With r2SCAN+rVV10, we obtain for Ho₄Se₃ (R-3m) (remark: 4f moments left out) a total spin moment per formula unit of 0.00 μB.

Calculations on Sr₂LaIn₄B₄N₄ (P-6m2) with r2SCAN (remark: the magnetic order is undecided) yield a total magnetic moment of 0.79 μB/formula unit.

Calculations on MoGaOI₄ (C2) with TASK (remark: another spin order may be lower) yield a total magnetic moment of 1.00 μB per formula unit.

With r2SCAN+D4, we obtain for V6MoS14 (P63/m) (remark: the magnetic order is undecided) a total spin moment of 5.47 μB/formula unit.

Calculations on Si2ON2 (Cmc21) with HSE06 yield a total magnetic moment per formula unit of 0.00 μB.

With BEEF-vdW, we obtain for RbNa₂Sc(BO₃)₂ (P-3m1) a net magnetic moment of 0.00 μB per formula unit.

Calculations on FeTiO3 (Cc) with r2SCAN+U yield a total spin moment per formula unit of 0.00 μB.

With PBE, we obtain for CeMg8Zr (P-6m2) a magnetic moment of 0.00 μB per formula unit.